r²SCAN+rVV10 gives RuO2(100)/CaTiO3(100), lattice match 2 a smallest cross-interface atomic separation of 1.90 angstrom and a dipole potential step across the interface of 0.939 eV.
r²SCAN+rVV10 gives Zr5Al3C(10-10)/Ca3SnO(110) a smallest cross-interface atomic separation of 2.82 angstrom and a dipole potential step across the interface of 2.72 eV.
r²SCAN+rVV10 predicts that Hf2Ge(101)/PbSe(100) has a smallest cross-interface atomic separation of 2.54 angstrom.
r²SCAN+rVV10 gives VB(010)/Ba2ZnAs2(010) a smallest cross-interface atomic separation of 2.33 angstrom and a dipole potential step across the interface of 2.04 eV.
r²SCAN+rVV10 predicts that Cu3TaTe4(110)/InAs(110) has a smallest cross-interface atomic separation of 2.31 angstrom.
r²SCAN+rVV10 gives Ta2N(10-10)/SnO2(100), lattice match 2 a smallest cross-interface atomic separation of 1.88 angstrom and a dipole potential step across the interface of -1.77 eV.
r²SCAN+rVV10 gives trigonal SiO2(10-10)/SrTa2O6(100) a smallest cross-interface atomic separation of 1.62 angstrom.
r²SCAN+rVV10 predicts that ScAl3(110)/LaCuOS(102) has a smallest cross-interface atomic separation of 1.99 angstrom and a dipole potential step across the interface of 0.56 eV.